Calculated properties

InBF4 (Pnma), (001)-oriented surface, outermost layer F, subsurface F and In | DFT (r2SCAN) | surface relaxation Δz of the outer F atoms (relative to the slab center, outward positive) -0.05 Å